First-principles data

crystal  symmetry  method  C46 [GPa]
YBi<sub>3</sub>Se<sub>6</sub> (yttrium bismuth selenide)  #11  r²SCAN+rVV10  3.8